{"formula": "cubic GaMg6Zn", "sg": "Pm-3, No. 200", "xc": "HSE06", "unit cell volume [Å³]": 164.8, "number of atoms in the cell": 8}
{"formula": "triclinic CoF8Mg2Zn", "sg": "P-1, No. 2", "xc": "r2SCAN", "cell volume V [Å³]": 133.8, "number of atoms in the cell": 12, "volume per atom [Å³]": 11.15}
{"formula": "rhombohedral Cl3Ge2N3Zn2", "sg": "R3, No. 146", "xc": "r2SCAN", "cell volume (hexagonal axes) [Å³]": 440.4, "number of atoms in the cell": 30, "volume per atom [Å³]": 14.68}
{"formula": "monoclinic As4Br4SSe3", "sg": "Cm, No. 8", "xc": "rVV10", "cell volume (24 atoms) [Å³]": 646.2}
{"formula": "tetragonal Ga4Ge2SSe", "sg": "I-4, No. 82", "xc": "mBEEF", "remark": "doubtful: the cell isn't fully relaxed", "unit cell volume [Å³]": 367.3, "number of atoms in the cell": 16, "volume per atom [Å³]": 22.95}
{"formula": "AuS2Br", "sg": "C2221", "xc": "vdW-DF3-opt2", "unit cell volume [Å³]": 415.5, "number of atoms in the cell": 16}
{"formula": "Mn3Ga", "sg": "I4/mmm", "xc": "r2SCAN", "unit cell volume [Å³]": 115.2, "number of formula units Z": 2}
{"formula": "rhombohedral CuGeSbTe", "sg": "R3m, No. 160", "xc": "HSE06", "unit-cell volume (hexagonal axes) [Å³]": 328.0, "number of atoms in the cell": 12}